Computed values

## HfZr4N5 (space group I4/mmm), -1.2% biaxial strain in the (001) plane
r2SCAN results
strain component in the direction normal to (001): 0.580 %